[r2SCAN+rVV10] BiAsO4 (space group I41/a), (001) surface: surface formation energy = 0.80 J m-2
[HSE06 + SOC] C6H12O14P2Zn (space group P-1), electrons: maximum power factor divided by relaxation time at 300 K = 8.0 ×10¹⁰ W/(m K² s), maximum power factor divided by relaxation time at 600 K = 11 ×10¹⁰ W/(m K² s), maximum power factor divided by relaxation time at 900 K = 12 ×10¹⁰ W/(m K² s)
[r2SCAN meta-GGA] NbRhPdCu (space group I-4m2): reflectance at 450 nm = 56 %, reflectance at 550 nm = 57 %, reflectance at 633 nm = 59 %, reflectance at 650 nm = 59 %
[r2SCAN with HSE06 band edges] BaSi2O5 (space group Pnma, no. 62), substitutional aluminum impurity at the silicon site: zero-phonon transition energy for electron capture by the q = 0 defect = 4.92 eV, relaxation energy for electron capture in charge state 0 = 1.50 eV, mean phonon energy Eph for capture of an electron by the 0 charge state = 60 meV, S (Huang–Rhys, lower bound) for e⁻ capture at q = 0 = 24.8, emission peak energy for radiative electron capture in charge state 0 = 3.43 eV
[r2SCAN+U] GaSnMoO6 (space group P42nm, no. 102), calculated at 300 K: κL,a = 14 W m-1 K-1, lattice contribution to the b-axis thermal conductivity = 14 W m-1 K-1, c-axis lattice thermal conductivity = 15 W m-1 K-1
[HSE06 hybrid DFT] CuPdBr6 (space group C2/m, no. 12): calculated bandgap energy = 1.38 eV
[r2SCAN+rVV10] POF3 (space group P-3m1, no. 164): ΔHf = -2.67 eV/atom
[r2SCAN+rVV10] Mg3In2Cl8 (space group P63/mmc, no. 194): ΔHf = -1.81 eV/atom
[r2SCAN+U shifted to the HSE06 gap] NaCe2Br6 (space group P-31m): static index of refraction (electronic only) = 2.24, optical permittivity ε_opt = 5.01, refractive index at a wavelength of 589 nm = 1.90, zero-frequency electronic birefringence Δn(0) = 0.982, birefringence at a wavelength of 589 nm = 0.125, direct absorption edge (α = 1 μm⁻¹) = 0.80 eV
[PBEsol, with HSE06's band energies] Sr2SnSe2S2 (space group Ama2): momentum relaxation time τm for holes = 7 fs, μh (best axis, full matrix elements) = 9 cm2/V·s, abs(S) at nh = 10¹⁸ cm⁻³ (same model) = 570 μV/K, hole DOS effective mass from the HSE06 band structure = 1.96 m0, weighted electron mobility μ(m*_DOS/me)^(3/2) = 14 cm2/V·s, weighted hole mobility μ(m*_DOS/me)^(3/2) = 18 cm2/V·s
[r2SCAN meta-GGA] beta-Ga: total magnetic moment per atom = 0.00 μB per atom
[r2SCAN+rVV10 with HSE06 band edges] monoclinic BiVO4 (010) with a TeO3 (01-12) overlayer: valence band step from BiVO4 to TeO3 = -1.15 eV, conduction band step from BiVO4 to TeO3 = -1.14 eV
[r2SCAN+U] CoTi4(PO4)6 (space group R-3): u_rms,∥c(O, 298 K) = 0.099 Å, rms vibrational amplitude of oxygen in a direction perpendicular to c at 298 K = 0.099 Å
[r2SCAN+rVV10] Rb2SnCl6 (space group Fm-3m, no. 225), (111)-oriented surface, top layer RbCl3, then Sn: shift of the outer Cl atoms toward the vacuum, relative to the slab midplane = 0.01 Å, shift of the outer Rb atoms toward the vacuum, relative to the slab midplane = -0.19 Å
[r2SCAN meta-GGA] NbRuSi2 (space group Pnma, no. 62) (remark: the magnetic order is undecided): total magnetic moment per atom = 0.00 μB per atom
[r2SCAN meta-GGA] SrLaAu2Ge2 (space group Imm2, no. 44): imaginary dielectric function ε2 (interband only) at 0.5 eV = 35, imaginary dielectric function ε2 (interband only) at 0.75 eV = 28, imaginary dielectric function ε2 (interband only) at 1 eV = 18, imaginary dielectric function ε2 (interband only) at 1.25 eV = 25, imaginary dielectric function ε2 (interband only) at 1.5 eV = 26, imaginary dielectric function ε2 (interband only) at 2 eV = 11